DFT results

compound & symmetry & method & result \\
\hline
KNaW4O12 & P4/mmm & r2SCAN meta-GGA & volume of the unit cell 227.5 Å³; number of atoms in the cell 18 \\
As2Se3 (arsenic selenide) & #12 & PBE+D3(BJ) & volume of the unit cell 455.5 Å³; number of atoms in the cell 20; volume per atom 22.78 Å³ \\
AgRhTi4 & #123 & DFT (PBEsol) & volume of the unit cell (Z = 1) 94.98 Å³ \\
CaSrAsBr & #123 & DFT (PBEsol) & volume of the unit cell 113.8 Å³; number of formula units Z 1 \\
PtSnGe & #216 & r2SCAN meta-GGA & volume of the unit cell 246.3 Å³; number of formula units Z 4; volume per atom 20.53 Å³ \\
Tc4ZrSc & #216 & r2SCAN meta-GGA & volume of the unit cell 405.1 Å³; number of atoms in the cell 24 \\
Pd3TeS5 & #8 & HSE06+D3(BJ) & volume of the unit cell 324.5 Å³; number of formula units Z 2; volume per atom 18.03 Å³ \\
IrLaAs2 & #166 & DFT (PBEsol) & volume of the unit cell (hexagonal axes, 12 atoms) 239.6 Å³ \\